Calculated properties

formula, symmetry, theory, electronic heat capacity coefficient γ [mJ/(mol K²)]
TiTe2, Cm, PBEsol+DMFT, 4.689